Simulation summary

Task: estimate the DFT (r2SCAN) result for ordered In0.25Ga0.75N [P3m1].
Answer: isochoric specific heat at 298 K 0.382 J/(g K)

Q: What does r²SCAN+rVV10 with HSE06 band edges give for a Mg-on-Cu substitution in Tl3Cu3Ta2S8 [C2] (Wyckoff position 4c at (0.13, 0.25, 0.68)) (remark: further charges may be stable)?
A: The transition level above valence band (+1/0) is 2.12 eV and the transition level below conduction band (+1/0) is 0.49 eV.

Task: estimate the MS1 result for C12H10Cl2ZnN2O4 [P-1] (-1.5% uniaxial deformation along [100]).
Answer: theoretical band gap 2.66 eV

Q: What does DFT (r2SCAN) give for LiBaGaF6 [P312]?
A: The electron density of states mass is 0.57 m_e, the effective density of conduction states at 300 K is 1.1e+19 per cm³, the distance to the next conduction band is 2.05 eV, the hole mass is 5.7 m_e, the hole density of states mass is 18 m_e and the effective density of valence states at 300 K is 2e+21 per cm³.

Q: What does MACE-MPA-0 (machine-learned potential) give for Ta2WMo3N4 [P4mm]?
A: The elastic constant C44 is 56.17 GPa, the Poisson's ratio (Hill average) is 0.367, the longitudinal speed of sound in a polycrystal is 5.852 km/s, the transverse speed of sound in a polycrystal is 2.682 km/s and the elastic Debye temperature is 396.4 K.

Task: estimate the DFT (r2SCAN) result for ZrNiCu [Cmcm].
Answer: nearest neighbours (Cu–Cu) 2.49 Å, nearest neighbours (Ni–Cu) 2.52 Å and nearest neighbours (Zr–Ni) 2.65 Å

Q: What does r²SCAN+rVV10 shifted to the HSE06 gap give for BaAg2Te2Se6 [P-1]?
A: The theoretical onset above band gap is 0.44 eV, the onset of direct absorption at 10 per μm is 1.62 eV, the direct absorption at 589 nm is 58 per μm and the efficiency of an ideal solar cell 0.5 μm thick by direct absorption is 20.6 %.

Task: estimate the r²SCAN+rVV10 result for the orthorhombic CsO(011)/cubic Si(110) interface.
Answer: work of separation 0.365 J/m², shortest distance across 3.85 Å and interface dipole -3.20 eV

Task: estimate the DFT (r2SCAN) result for Hf3NbC4 [R-3m].
Answer: mean interband ε2 from 800 to 2500 nm 19

Q: What does r²SCAN+rVV10 give for the (11-20) surface of SnGe3Te4 [R3m] (ending in half a plane of Ge2Te2 over SnGeTe2)?
A: The tensile surface stress averaged over directions is 0.2 N/m.

Task: estimate the DFT (r2SCAN) result for Y4CuSe3 [I4/mmm].
Answer: states at the Fermi level per eV per atom of its element (Y 4d) 1.03, states at the Fermi level per eV per atom of its element (Cu 3d) 0.094 and states at the Fermi level per eV per atom of its element (Se 4p) 0.10

Q: What does hybrid DFT (HSE06) give for Cd2Hg2SeTe3 [Cm]?
A: The theoretical band gap is 0.36 eV.

Q: What does DFT (r2SCAN) give for TiW2 [Cmme]?
A: The volume is 16.2 Å³ per atom.

Q: What does DFT (r2SCAN) give for margarosanite (Ca2PbSi3O9)?
A: The bulk over shear modulus is 1.76, the longitudinal sound speed is 5.36 km/s, the transverse sound speed is 3.05 km/s, the mean sound speed is 3.39 km/s, the Debye temperature is 428 K and the minimum lattice thermal conductivity is 1.1 W/(m K).

Q: What does r²SCAN+rVV10 give for the CoSi2(111)/1L-ZrS3 junction?
A: The unrelaxed work of separation is 0.331 J/m², the spacing is 3.229 Å, the work function of the contact is 5.264 eV and the change of vacuum level on adding the sheet is -0.274 eV.

Task: estimate the DFT (r2SCAN) result for Pd2CuSn [P4/mmm].
Answer: density 10.68 g/cm³, energy above competing phases 44 meV/atom, cohesive energy 4.19 eV/atom and states at Fermi level 0.36 per eV per atom
Measurements on Pd2CuSn (cabriite) find a density of 10.7 g/cm³.

Q: What does DFT (PBEsol) give for WTaPd4 [P4/mmm]?
A: The density of states within about 0.2 eV of the Fermi level is 0.730 states/eV per atom, the shear modulus (Hill average) is 85.79 GPa, the Young's modulus (Hill average) is 228.1 GPa, the elastic constant C11 is 368.9 GPa, the elastic constant C12 is 101.5 GPa and the elastic constant C13 is 189.7 GPa.

Q: What does r²SCAN+U give for manganostibite (Mn7SbO8(AsO4))?
A: The Curie Weiss temperature is -238 K.

Task: estimate the r²SCAN+rVV10 result for C15H13Cl2CoN5S [P-1].
Answer: electrons per atom (filled shells, H 1s) 0.7, band centre from the valence band top (filled shells, H 1s) -6.38 eV, electrons per atom (filled shells, S 3p) 4.4, band centre from the valence band top (filled shells, S 3p) -2.54 eV, electrons per atom (filled shells, Cl 3p) 5.7 and band centre from the valence band top (filled shells, Cl 3p) -2.26 eV

Task: estimate the DFT (r2SCAN) result for the (103) face of CeMg2Si2-type BaPd2As2.
Answer: work function 3.47 eV

Task: estimate the r²SCAN+rVV10 result for Mg2SnCl6 [P-31m].
Answer: distance to the next valence band 1.25 eV

Task: estimate the DFT (r2SCAN) result for Na3LiNp2S6 [C2/m].
Answer: field gradient Vzz (Li) 0.023 ×10²¹ V/m², field gradient's asymmetry (Li) 0.07, quadrupole coupling size (Li) 0.022 MHz and highest NQR line (Li) 0.011 MHz

Q: What does r²SCAN + SOC give for electrons in tetragonal BiOI [P4/nmm]?
A: The Seebeck coefficient at 300 K (doping 1e+18 per cm³) is -450 μV/K, the Seebeck coefficient at 300 K (doping 1e+19 per cm³) is -253 μV/K, the Seebeck coefficient at 300 K (doping 1e+20 per cm³) is -71 μV/K and the Seebeck coefficient at 300 K (doping 1e+21 per cm³) is -23 μV/K.

Task: estimate the r²SCAN shifted to the HSE06 gap result for Bi3In4S10 [P-1].
Answer: theoretical onset above band gap 0.40 eV, onset of direct absorption at 10 per μm 2.54 eV, direct absorption at 589 nm 5.7 per μm and efficiency of an ideal solar cell 0.5 μm thick by direct absorption 17.7 %